Computed values

Fe$_{5}$Si [C2/m, #12] was studied in HSE06 (remark: doubtful), where its unit cell volume (Z = 2) equals 145.5 Å³.

Na3In [I4/mmm] was studied in PBEsol, where its unit cell volume (Z = 2) equals 229.1 Å³.

TiTaCu5Pt [Pmm2] was studied in EAM (force field), where its unit cell volume (8 atoms) equals 107.7 Å³.

tetragonal Cu₂KRbF₆ [P4/nbm] was studied in r2SCAN, where its unit cell volume equals 274.2 Å³ and its number of formula units Z equals 2.

Within MACE-MPA-0 (machine-learned potential), HfMo$_{3}$N$_{4}$ [P2/m, #10] is found to have a unit cell volume (8 atoms) of 84.69 Å³.

Within HSE06, LaYNi4Si4 [Cmmm] is found to have a unit cell volume (20 atoms) of 309.0 Å³.

KO$_{2}$Sc [P4/nmm, #129] was studied in r2SCAN, where its unit cell volume (Z = 2) equals 133.0 Å³.

Within SCAN+rVV10, AgBaMg$_{2}$Pt [Fmm2, #42] is found to have a unit cell volume (Z = 4) of 475.0 Å³.